Computed values

[DFT (PBE)] monoclinic Fe₃NiAs₈ (No. 10): mean interatomic distance between arsenic and its 3 nearest neighbouring atoms = 2.381 Å